{"formula": "Na₅LiO₆", "sg": "Cm", "xc": "GGA-PBEsol", "ε∞ (isotropic average)": 2.540, "n∞ (orientational average)": 1.594}
{"formula": "Na₂SnCl₄F₂", "sg": "C2/m", "xc": "r2SCAN+D3(BJ)-ATM", "ε∞ (isotropic average)": 2.634, "n∞ (orientational average)": 1.623}
{"formula": "Ca2AsN3", "sg": "Cmc21", "xc": "r²SCAN", "ε∞ (isotropic average)": 4.589, "n∞ (orientational average)": 2.142}
{"formula": "ordered LiI₀.₂₅Cl₀.₂₅Br₀.₅", "sg": "I4̄", "xc": "r²SCAN", "ε∞ (isotropic average)": 2.727, "n∞ (orientational average)": 1.651, "extraordinary minus ordinary refractive index": 0.000}
{"formula": "wurtzite-derived zinc antimony nitride", "xc": "r2SCAN+D3(BJ)", "remark": "doubtful", "ε∞ (isotropic average)": 7.365, "n∞ (orientational average)": 2.714}
{"formula": "NaH₆PO₆", "sg": "P2₁2₁2₁", "case": "P = 7.5 GPa", "xc": "N12", "ε∞ (isotropic average)": 2.361, "n∞ (orientational average)": 1.537, "experiment": "NaH6PO6 (P212121) at ambient pressure: refractive index 1.4629 (single value)"}
{"formula": "CsAgCdSe2", "sg": "Cmme", "xc": "GGA-PBEsol", "ε∞ (isotropic average)": 5.790, "n∞ (orientational average)": 2.406}
{"formula": "zinc aluminum selenide", "sg": "P4̄2m", "xc": "r²SCAN", "ε∞ (isotropic average)": 5.690, "n∞ (orientational average)": 2.385, "extraordinary minus ordinary refractive index": 0.003}
{"formula": "CaAs₂N₄", "sg": "Cc", "xc": "GGA-PBEsol", "ε∞ (isotropic average)": 5.177, "n∞ (orientational average)": 2.275}
{"formula": "RbAuO₂", "sg": "Cmcm", "xc": "r²SCAN", "ε∞ (isotropic average)": 3.350, "n∞ (orientational average)": 1.830}
{"formula": "Ba₂ZnO₂ClBr", "sg": "I4mm", "xc": "DFT-LDA", "ε∞ (isotropic average)": 4.193, "n∞ (orientational average)": 2.048, "extraordinary minus ordinary refractive index": -0.040}
{"formula": "PbSi₅C₆", "sg": "P4̄m2", "xc": "GGA-PBEsol", "remark": "doubtful", "ε∞ (isotropic average)": 8.175, "lattice thermal conductivity (κxx + κyy + κzz)/3 at 300 K [W/mK]": 124.5, "κL (⊥ c, 300 K) [W/mK]": 171.7, "phonon thermal conductivity along the c-axis at 300 K [W/mK]": 30.13, "isotropic average of the lattice thermal conductivity tensor at 300 K in the absence of isotopic disorder [W/mK]": 136.2, "n∞ (orientational average)": 2.859}
{"formula": "ordered Al₀.₂₅Ga₀.₇₅P₀.₅Sb₀.₅", "sg": "C2", "case": "(100) in-plane biaxial strain of -3%", "xc": "GGA-PBEsol", "remark": "doubtful", "ε∞ (isotropic average)": 13.05, "n∞ (orientational average)": 3.612}
{"formula": "Rb2MgGeTe4", "sg": "I-42m", "case": "-0.8% biaxial strain in the (100) plane", "xc": "GGA-PBEsol", "remark": "doubtful", "ε∞ (isotropic average)": 7.161, "n∞ (orientational average)": 2.676}
{"formula": "ScInN2", "sg": "P-3m1", "xc": "GGA-PBEsol", "remark": "doubtful", "ε∞ (isotropic average)": 10.22, "n∞ (orientational average)": 3.197}
{"formula": "Cs₂Na₂OAt₂", "sg": "I4/mmm", "xc": "SG4", "remark": "doubtful", "ε∞ (isotropic average)": 3.736, "n∞ (orientational average)": 1.933}